At the r²SCAN level, Sc2NiAl3 (P63/mmc) shows a crystal density of 3.82 g/cm^3, a formation energy with respect to competing phases of 11 meV per atom, an energy of cohesion of 4.52 eV per atom and an electronic DOS g(EF) of 0.67 per eV per atom.
At the r²SCAN level, TiNiSi-type MnNiGe shows a crystal density of 7.83 g/cm^3, an energy of cohesion of 4.24 eV per atom and an electronic DOS g(EF) of 0.45 per eV per atom.
According to r2SCAN+rVV10, CaF2-type nickel disilicide has a crystal density of 4.91 g/cm^3, an energy of cohesion of 5.21 eV per atom and an electronic DOS g(EF) of 0.268 per eV per atom. Experiment gives NiSi2 (Fm-3m) a density of 4.83 g/cm³.
According to r²SCAN, TmAgSn (P63mc) has a crystal density of 9.51 g/cm^3, a formation energy with respect to competing phases of -93 meV per atom and an electronic DOS g(EF) of 0.12 per eV per atom.
According to r²SCAN, RbSrCd4 (No. 44) has a crystal density of 5.55 g/cm^3, an energy of cohesion of 1.32 eV per atom and an electronic DOS g(EF) of 0.74 per eV per atom.
According to r2SCAN+rVV10, ammonium bromide (NH4Br) (No. 215) has a crystal density of 2.57 g/cm^3, a formation energy with respect to competing phases of -97 meV per atom and an energy of cohesion of 3.20 eV per atom. Experimentally, NH4Br (solid, Pm-3m) has a density of 2.429 g/cm³ (298 K, cubic).
According to r2SCAN+rVV10, LiGa2BrCl6 (No. 1) has a crystal density of 2.78 g/cm^3 and an energy of cohesion of 3.18 eV per atom.
According to PBE, NaLiH2 (R-3m) has a crystal density of 1.20 g/cm^3, a formation energy with respect to competing phases of 47 meV per atom and an energy of cohesion of 2.07 eV per atom.
According to r²SCAN, quaternary Heusler VFeCoAl (No. 216) has a crystal density of 6.80 g/cm^3, a formation energy with respect to competing phases of 11 meV per atom, an energy of cohesion of 4.75 eV per atom and an electronic DOS g(EF) of 0.35 per eV per atom.
According to r²SCAN, AgPbSbS3 (No. 14) has a crystal density of 5.97 g/cm^3, a formation energy with respect to competing phases of 6 meV per atom and an energy of cohesion of 3.24 eV per atom. Experiment gives it a density of 6.2 g/cm³ (freieslebenite, monoclinic).
At the r2SCAN+rVV10 level, Na2Ta3Cl9 (C2/m) shows a crystal density of 4.76 g/cm^3, a formation energy with respect to competing phases of 3 meV per atom and an energy of cohesion of 4.52 eV per atom.
At the r²SCAN level, BaWO4 (Cmcm) shows a crystal density of 5.54 g/cm^3, a formation energy with respect to competing phases of 57 meV per atom and an energy of cohesion of 6.38 eV per atom. In experiments on BaWO4 (tetragonal, I41/a), the density is 6.35 g/cm³.
According to r²SCAN, lead manganite (PbMnO3) (No. 62) has a crystal density of 7.90 g/cm^3, a formation energy with respect to competing phases of 96 meV per atom and an energy of cohesion of 4.59 eV per atom.
At the PBE level, dimolybdenum nitride (Mo2N) (No. 58) shows a crystal density of 9.31 g/cm^3, a formation energy with respect to competing phases of 8 meV per atom, an energy of cohesion of 6.23 eV per atom and an electronic DOS g(EF) of 0.63 per eV per atom. Experiment gives Mo2N (cubic, Fm-3m) a density of 9.46 g/cm³ (298 K).
At the r²SCAN level, Zr3N4 (P2/m) shows a crystal density of 5.07 g/cm^3 and an energy of cohesion of 6.65 eV per atom. Experimentally, Zr3N4 (phase not stated) has a density of 5.9 g/cm³.
According to PBEsol, CaBiF6 (No. 84) has a crystal density of 5.47 g/cm^3 and an electronic DOS g(EF) of 0.29 per eV per atom.